Calculated properties

r²SCAN+rVV10 run on C₅H₈O₃S₂ (P2₁/c, no. 14) finished: hull distance = 175 meV per atom, cohesive energy E_c = 4.39 eV/atom, calculated density = 1.56 g/cc
r²SCAN+rVV10 run on Ag2TeSe (P1) finished: number of electrons in occupied 4d states per Ag atom = 9.8, mean energy of the filled silver 4d states measured from the Fermi level = -4.12 eV, number of electrons in occupied 5s states per Te atom = 1.9, mean energy of the filled tellurium 5s states measured from the Fermi level = -11.44 eV, number of electrons in occupied 5p states per Te atom = 4.3, mean energy of the filled tellurium 5p states measured from the Fermi level = -2.96 eV
r²SCAN+rVV10 run on SrNbO₃(101)/HfSi₂(010) finished: separation work = 2.85 J/m2, smallest cross-interface atomic separation = 2.11 Å
PET-OMat-S (machine-learned potential) run on Sc₅Ag₄Sn (P4/mmm, no. 123) finished: cell volume per atom = 20.8 Å3/atom
r²SCAN+rVV10 run on Hf₃Te₂(001)/Ca₄P₂O(001) (remark: this method failed a lab check: work of separation) finished: separation work = 0.48 J/m2
DFT (r2SCAN) run on InAsTe₃ (P2₁/c, no. 14), (101)-oriented surface finished: γ_surf = 0.10 J/m2
hybrid DFT (HSE06) run on In₄AsP₃ (Amm2, no. 38), (001)-oriented surface, terminated by half a layer of In over 2 P, from the bulk band edges finished: surface electron affinity (EA) = 3.93 eV
r²SCAN with HSE06 band edges run on Ga₈SbAs₇ (F4̄3m, no. 216), Cr at the Ga position (CrGa), 16e site at (0.13, 0.13, 0.13), most favorable growth conditions for the defect finished: formation energy for E_F in the middle of the band gap = 1.19 eV
r²SCAN+rVV10 run on a-SiZrOxNy (Si:Zr = 75:25, O:N = 30:70) (remark: a learned potential made the glass) finished: mass density (ρ) = 3.673 g/cc, Young modulus = 173.458 GPa, average cation CN = 4.444, mean nearest-neighbour bond distance = 1.866 Å, energy of formation ΔE_f = -1.739 eV/atom
DFT (r2SCAN) run on a-B-N-H-Si (27 at.% N, 21 at.% H and 16 at.% Si, balance B, ρ = 2.786 g/cm³) (remark: a learned potential made the glass) finished: static dielectric constant ε_0 = 12.040
r²SCAN+U+rVV10 shifted to the HSE06 gap run on K2VBr4F2 (I4/mmm) finished: ordinary-ray index of refraction at a wavelength of 589 nm = 1.98, real part of the refractive index for E ∥ c at 589 nm = 1.78
r²SCAN+rVV10 run on Na₂PrErSe₄ (P2/m, no. 10) finished: electron density-of-states effective mass = 0.93 mₑ, conduction-band effective DOS at 300 K = 2.3e+19 cm^-3, energy difference between the first and second conduction bands = 0.06 eV, effective hole mass = 0.93 mₑ, hole DOS effective mass = 1.6 mₑ, effective density of states in the valence band at 300 K = 5.1e+19 cm^-3
DFT (r2SCAN) run on LiGeSbSe₃ (P3m1, no. 156) finished: main component V_zz of the EFG tensor at Li = 0.012 ×10²¹ V/m², Li-site field-gradient asymmetry parameter = 0.00, modulus of the lithium nuclear quadrupole coupling e²Qq/h = 0.012 MHz, highest nuclear quadrupole resonance frequency of lithium = 0.006 MHz, main component V_zz of the EFG tensor at Ge = -0.95 ×10²¹ V/m², Ge-site field-gradient asymmetry parameter = 0.00
r²SCAN+U run on FeTi₄(PO₄)₆ (P1̄, no. 2), absolute temperature 300 K finished: κ_lat = 2.3 W/(m·K), lattice thermal conductivity without isotope scattering = 2.3 W/(m·K), lattice thermal conductivity including grain-boundary scattering (100 nm grains) = 2.0 W/(m·K), lattice component of thermal diffusivity = 1.1 mm²/s, heat capacity at constant volume (C_v) = 2.12 MJ/(m³ K), mode-heat-capacity-weighted average anharmonic linewidth as a percentage of frequency = 3.3
DFT (r2SCAN) run on Y₁₂Co₆Bi (Im3̄, no. 204) finished: main component V_zz of the EFG tensor at Bi = 0.00 ×10²¹ V/m²
BLYP run on RuPtCoAl₃ (P4mm, no. 99) finished: net magnetization = 0.04 μ_B/atom
r²SCAN+rVV10 run on C₈H₆N₂O₄ (C222₁, no. 20) finished: energy offset between the first and second valence bands = 0.00 eV
r²SCAN + spin-orbit coupling run on CaHf(PO₄)₂ (C2/m, no. 12), free carriers (electrons) finished: thermopower at 600 K for a doping level of 1e+18 cm⁻³ = -656 μV/K, thermopower at 600 K for a doping level of 1e+19 cm⁻³ = -459 μV/K, thermopower at 600 K for a doping level of 1e+20 cm⁻³ = -267 μV/K, thermopower at 600 K for a doping level of 1e+21 cm⁻³ = -111 μV/K
r²SCAN + spin-orbit coupling run on C54 RuAl₂ (remark: The undoped crystal's own electrons and holes change the coefficient by 10 μV/K or more up to 10¹⁸ per cm³ at 300 K, up to 10¹⁹ at 600 K and up to 10¹⁹ at 900 K, and the second set's often at heavier doping and lower temperature too. Those values hang on the gap, and on giving electrons and holes the same relaxation time. HSE06 gives these bands a gap of 0.58 eV) finished: intrinsic Seebeck coefficient along the c axis at 300 K = -20 μV/K, intrinsic Seebeck coefficient along the c axis at 600 K = -56 μV/K, intrinsic Seebeck coefficient along the c axis at 900 K = -84 μV/K
r²SCAN with HSE06 band edges run on CuZn₂AlS₄ (I4̄2m, no. 121), Ni at the Zn position (NiZn) finished: ZPL position for hole capture by a center of charge -1 = 1.92 eV, d_FC (hole capture, initial charge state -1) = 0.19 eV, mean phonon energy ħω for hole capture at q = -1 = 37 meV, lower-bound estimate of the Huang–Rhys parameter S for hole trapping in charge state -1 = 5.1, classical barrier ΔE_b for non-radiative hole capture in the -1 charge state = 4.00 eV, luminescence peak if a centre of charge -1 captures a hole radiatively = 1.73 eV
r²SCAN+rVV10 run on Pt₅Se₄(001)/Gd₃BiO₃(100) finished: smallest cross-interface atomic separation = 2.30 Å, interface dipole barrier = 2.37 eV
r²SCAN with HSE06 band edges run on Ca₂B₆O₁₁ (P2₁/c, no. 14), vanadium at the Ca position, on the 4e position, fractional coordinates 0.42, 0.16, 0.64 finished: emission bandwidth at 300 K for electron capture by a center of charge +1 = 0.81 eV
DFT (PBEsol) run on K2TeSe3 (Cc), on the lattice of K2TeS3 finished: mean distance to the closest neighbouring atom = 2.734 Å, mean first-shell distance at the Se site = 2.544 Å
r²SCAN+rVV10 run on Fe₃C(010)/rhombohedral Al₂O₃(011̄2) finished: smallest cross-interface atomic separation = 1.96 Å, interface dipole barrier = -0.0603 eV
DFT (r2SCAN) run on Mg₃Rh₃Ge (R3̄m, no. 166) finished: calculated bandgap = 0.00 eV
DFT (r2SCAN) run on Y₂MgN (P6₃/mmc, no. 194) finished: resistivity–mean free path product along the worst axis = 520 ×10⁻¹⁶ Ω m²
DFT (r2SCAN) run on SrMgIrZn (R3m, no. 160) finished: Sr-4d N(E_F) per eV per Sr atom = 0.51, Ir-5d N(E_F) per eV per Ir atom = 0.52, Zn-3d N(E_F) per eV per Zn atom = 0.015
r²SCAN+rVV10 run on a-In₀.₅₁Ga₀.₃₂Al₀.₁₇O₁.₅ (remark: a learned potential made the glass; this method failed its lab check; its conductivities tend to be low) finished: vibrational thermal conductivity at 100 K in the Allen–Feldman model = 0.426 W/(m·K), vibrational thermal conductivity at 150 K in the Allen–Feldman model = 0.566 W/(m·K), vibrational thermal conductivity at 200 K in the Allen–Feldman model = 0.662 W/(m·K), vibrational thermal conductivity at 250 K in the Allen–Feldman model = 0.729 W/(m·K), vibrational thermal conductivity at 400 K in the Allen–Feldman model = 0.834 W/(m·K), vibrational thermal conductivity at 500 K in the Allen–Feldman model = 0.866 W/(m·K)
r²SCAN+SOC run on Hf5C (R-3m) finished: electronic density of states near the Fermi level (within about 0.2 eV) = 0.883 states/eV per atom
r²SCAN+rVV10 shifted to the HSE06 gap run on Cs3Ba2UTe6 (C2/m) finished: long-wavelength index of refraction = 2.40, high-frequency dielectric constant = 5.78, refractive index at 589 nm = 2.59, long-wavelength refractive-index anisotropy = 0.085, birefringence at a wavelength of 589 nm = 0.285, direct-transition absorption onset at α = 1 × 10⁴ cm⁻¹ = 1.50 eV
DFT (r2SCAN) run on Ti₂Ni₂Zn (P4/mbm, no. 127) finished: D(E_F) = 0.61 per eV per atom
DFT (r2SCAN) run on NiCuAl₂ (Fm3̄m, no. 225) finished: D(E_F) = 0.22 per eV per atom